## Mn5O4 in C222
r2SCAN meta-GGA results
magnetic moment: 0.00 μB/atom